Simulation summary

Compound; Space group; Case; experiment; Method; Result
CrAuAl2; P4/mmm; -; -; DFT (r2SCAN); "energy above the hull (EAH) 76 meV/atom; cohesive energy (E_coh) 3.81 eV per atom; density of states at the Fermi level 0.33 per eV per atom; γ_bare 3.08 mJ/(mol K²); volumetric mass density 8.36 g/cm3; formation energy E_f calculated with spin–orbit coupling (SOC) -0.309 eV per atom"
ScAlCO; R-3m; -; -; DFT (r2SCAN); "entropy of lattice vibrations at 50 K 2.0 J/(mol K); entropy of lattice vibrations at 100 K 9.2 J/(mol K); entropy of lattice vibrations at 200 K 33.2 J/(mol K); entropy of lattice vibrations at 298 K 58.0 J/(mol K); entropy of lattice vibrations at 600 K 115.2 J/(mol K); entropy of lattice vibrations at 1000 K 163.2 J/(mol K)"
K₂IrBr₆; C2/m; -; -; r2SCAN+rVV10; "energy above the hull (EAH) 6 meV/atom; cohesive energy (E_coh) 3.12 eV per atom; density of states at the Fermi level 0.46 per eV per atom; γ_bare 9.63 mJ/(mol K²); volumetric mass density 4.76 g/cm3; formation energy E_f calculated with spin–orbit coupling (SOC) -1.095 eV per atom"
NiPdAs; P4/nmm; -; NiPdAs (majakite): density 10.42 g/cm³ (X-ray density); DFT (r2SCAN); "energy above the hull (EAH) 26 meV/atom; cohesive energy (E_coh) 4.18 eV per atom; density of states at the Fermi level 0.77 per eV per atom; γ_bare 5.43 mJ/(mol K²); volumetric mass density 9.44 g/cm3"
YZnAl; P-6m2; -; -; DFT (r2SCAN); "energy above the hull (EAH) 0.0 meV/atom; cohesive energy (E_coh) 3.58 eV per atom; density of states at the Fermi level 0.61 per eV per atom; γ_bare 4.35 mJ/(mol K²); volumetric mass density 4.88 g/cm3"
Ta3Rh; Pm-3n; -; -; PBEsol+DMFT; Sommerfeld coefficient γ 4.444 mJ/(mol K²)
MnNb₄Te₈; P6₃/mmc; -; -; r2SCAN+rVV10; "energy above the hull (EAH) 0.0 meV/atom; cohesive energy (E_coh) 4.46 eV per atom; density of states at the Fermi level 0.28 per eV per atom; γ_bare 8.6 mJ/(mol K²); volumetric mass density 7.21 g/cm3; formation energy E_f calculated with spin–orbit coupling (SOC) -0.563 eV per atom"
Ag₂NiF₅; Pbam; -; -; r2SCAN+U; "energy above the hull (EAH) 36 meV/atom; density of states at the Fermi level 0.17 per eV per atom; γ_bare 3.20 mJ/(mol K²); volumetric mass density 6.35 g/cm3"
La5YAs6; C2/m; -; -; r2SCAN+rVV10; "energy above the hull (EAH) 13 meV/atom; cohesive energy (E_coh) 5.48 eV per atom; density of states at the Fermi level 0.03 per eV per atom; γ_bare 0.8 mJ/(mol K²); volumetric mass density 5.96 g/cm3"
LaNiP; P6₃/mmc; -; -; DFT (r2SCAN); "energy above the hull (EAH) 0.0 meV/atom; cohesive energy (E_coh) 5.27 eV per atom; density of states at the Fermi level 0.39 per eV per atom; γ_bare 2.76 mJ/(mol K²); volumetric mass density 6.61 g/cm3"
VO; P4/nmm; -; -; PBEsol+DMFT; Sommerfeld coefficient γ 5.844 mJ/(mol K²)
YRu₂Cu₃; P6/mmm; -; -; PBEsol+DMFT; Sommerfeld coefficient γ 12.840 mJ/(mol K²)
Pd4Cu4Zn; I4/mmm; -; -; DFT (r2SCAN); "energy above the hull (EAH) 56 meV/atom; cohesive energy (E_coh) 3.92 eV per atom; density of states at the Fermi level 0.31 per eV per atom; γ_bare 6.57 mJ/(mol K²); volumetric mass density 10.4 g/cm3"
MgNiIr₄Ga₂; P4/mmm; -; -; DFT (r2SCAN); "energy above the hull (EAH) 27 meV/atom; cohesive energy (E_coh) 5.45 eV per atom; density of states at the Fermi level 0.32 per eV per atom; γ_bare 5.92 mJ/(mol K²); volumetric mass density 15.11 g/cm3; formation energy E_f calculated with spin–orbit coupling (SOC) -0.357 eV per atom"
Ba₃CuTe₂O₉; P-3m1; -; -; DFT (r2SCAN); "energy above the hull (EAH) 52 meV/atom; cohesive energy (E_coh) 4.66 eV per atom; density of states at the Fermi level 0.08 per eV per atom; γ_bare 3.0 mJ/(mol K²); volumetric mass density 6.78 g/cm3; formation energy E_f calculated with spin–orbit coupling (SOC) -1.974 eV per atom"
Y₆GeAs₂Te₃; C2/m; -; -; r2SCAN+rVV10; "energy above the hull (EAH) 0.0 meV/atom; cohesive energy (E_coh) 5.32 eV per atom; density of states at the Fermi level 0.32 per eV per atom; γ_bare 8.9 mJ/(mol K²); volumetric mass density 5.86 g/cm3; formation energy E_f calculated with spin–orbit coupling (SOC) -1.672 eV per atom"
Y₂MgAg₃; P-3m1; at: M; -; a learned potential, harmonic, on a structure that the potential relaxed and DFT didn't; "upper-to-lower edge frequency ratio of the lowest phonon band gap (machine-learning potential, 1 if no gap) 1.08; vibrational zero-point energy calculated with a machine learning force field 20.8 meV/atom; vibrational contribution to the entropy at T = 298 K (ML potential) 264.6 J/(mol K); ML-potential lowest phonon wavenumber at q = M (negative for an imaginary mode) 24 cm⁻¹"
RuAl3Co2; P3m1; -; -; PBEsol+DMFT; Sommerfeld coefficient γ 49.062 mJ/(mol K²)
La3ScSb4; P2/c; -; -; r2SCAN+rVV10; "energy above the hull (EAH) 50 meV/atom; cohesive energy (E_coh) 4.88 eV per atom; density of states at the Fermi level 0.09 per eV per atom; γ_bare 1.76 mJ/(mol K²); volumetric mass density 6.07 g/cm3; formation energy E_f calculated with spin–orbit coupling (SOC) -1.377 eV per atom"
Ta₂Si; I4/mcm; -; standard entropy 105.44 J/(mol K) (298 K); PET-OMAD-S (machine-learned potential); "lowest optical-branch frequency at the BZ center (negative for an imaginary mode) 98.05 cm⁻¹; mean linear expansion coefficient α at 300 K 7.892 ×10⁻⁶ K⁻¹; overall Grueneisen parameter (T = 300 K) 1.906; C_p at 300 K 68.85 J/(mol K); standard entropy at 298.15 K 94.47 J/(mol K)"
Zn₂SiO₅; Imm2; -; -; DFT (r2SCAN); "entropy of lattice vibrations at 50 K 12.0 J/(mol K); entropy of lattice vibrations at 100 K 41.6 J/(mol K); entropy of lattice vibrations at 200 K 101.6 J/(mol K); entropy of lattice vibrations at 298 K 152.0 J/(mol K); entropy of lattice vibrations at 600 K 264.8 J/(mol K); entropy of lattice vibrations at 1000 K 359.2 J/(mol K)"
YbPa₃O₈; Pm-3m; -; -; DFT (r2SCAN); "energy above the hull (EAH) 0.0 meV/atom; cohesive energy (E_coh) 7.57 eV per atom; density of states at the Fermi level 0.59 per eV per atom; γ_bare 16.7 mJ/(mol K²); volumetric mass density 10.48 g/cm3; formation energy E_f calculated with spin–orbit coupling (SOC) -3.939 eV per atom"
ZrW₂N₄; Pbcn; -; -; r2SCAN, quasi-harmonic to first order, at constant pressure, with the electrons' part, if any; heat capacity at constant pressure at 300 K (r2SCAN) 121.8 J/(mol K)
Ni₃Ge₂; Pnma; -; -; DFT (r2SCAN); "energy above the hull (EAH) 0.0 meV/atom; cohesive energy (E_coh) 4.61 eV per atom; density of states at the Fermi level 0.56 per eV per atom; γ_bare 6.65 mJ/(mol K²); volumetric mass density 8.54 g/cm3"